Simulation summary

HSEsol run on InBr (indium monobromide) (space group Pm-3m, #221) finished: volume of the conventional unit cell (Z = 1) = 59.26 Å³
r²SCAN+rVV10 run on Al3RhO6 (space group Cm) finished: volume of the conventional unit cell = 198.2 Å³, number of formula units Z = 2
SOGGA run on Lu2SeS (space group P4/mmm) finished: volume of the conventional unit cell (4 atoms) = 79.71 Å³
PBE+U run on monazite-type strontium chromate(VI) finished: volume of the conventional unit cell = 358.6 Å³, number of formula units Z = 4
optB86b-vdW run on CdAlSbTe (space group R3m, #160) finished: volume of the conventional unit cell (hexagonal axes, Z = 3) = 386.2 Å³
r²SCAN+U run on Li4MnGeO6 (space group C2) finished: volume of the conventional unit cell = 199.7 Å³, number of atoms in the cell = 24, volume per atom = 8.320 Å³
DFT (PBEsol) run on ZnSiBiSb (space group R3m) finished: volume of the conventional unit cell (hexagonal axes) = 345.7 Å³, number of formula units Z = 3
DFT (LDA) run on rock-salt germanium(II) telluride finished: volume of the conventional unit cell = 203.7 Å³, number of atoms in the cell = 8
SevenNet-0 (machine-learned potential) run on NaLa2Se3 (space group P-3m1) finished: volume of the conventional unit cell (Z = 1) = 171.6 Å³, volume per atom = 28.61 Å³
hybrid DFT (HSE06) run on LaRhIn2 (space group Cmcm, #63) finished: volume of the conventional unit cell (16 atoms) = 369.9 Å³, volume per atom = 23.12 Å³
AM05 run on Pb2SeS (space group P4/mmm, #123) finished: volume of the conventional unit cell = 109.4 Å³, number of atoms in the cell = 4
PET-OMat-S (machine-learned potential) run on Ga2AlSbAs2 (space group I-4m2, #119) finished: volume of the conventional unit cell = 308.3 Å³, number of atoms in the cell = 12
DFT (LDA) run on VW (space group Cmmm, #65) finished: volume of the conventional unit cell = 56.01 Å³, number of atoms in the cell = 4
r²SCAN+rVV10 run on Li4MgTe3 (space group R-3m) finished: volume of the conventional unit cell (hexagonal axes) = 559.0 Å³, number of atoms in the cell = 24
hybrid DFT (HSE06) run on RbPb2Br5 (space group I4/mcm, #140) finished: volume of the conventional unit cell = 1105 Å³, number of formula units Z = 4
DFT (PBEsol) run on GaSe (gallium monoselenide) (space group F-43m, #216) finished: volume of the conventional unit cell = 223.0 Å³, number of atoms in the cell = 8
DFT (LDA) run on L12 Ag3In finished: volume of the conventional unit cell = 68.90 Å³, number of atoms in the cell = 4
MEAM (force field) run on NiPt (space group C2/m, #12) finished: volume of the conventional unit cell (Z = 4) = 104.2 Å³
DFT (LDA) run on 3C-carborundum finished: volume of the conventional unit cell = 80.59 Å³, number of atoms in the cell = 8
DFT (r2SCAN) run on CuAu5Ga2 (space group Pbam, #55) finished: volume of the conventional unit cell = 270.4 Å³, number of atoms in the cell = 16
DFT (PBEsol) run on Nb2SC MAX phase finished: volume of the conventional unit cell = 106.8 Å³, number of formula units Z = 2
DFT (r2SCAN) run on Al2GeSe (space group Pna21, #33) finished: volume of the conventional unit cell (Z = 4) = 379.2 Å³, volume per atom = 23.70 Å³
DFT (r2SCAN) run on K2CdO2 (space group I4/mmm, #139) finished: volume of the conventional unit cell (Z = 2) = 213.1 Å³
MACE-MPA-0 (machine-learned potential) run on Al2B3N5 (space group I-4m2, #119) finished: volume of the conventional unit cell (20 atoms) = 153.1 Å³, volume per atom = 7.654 Å³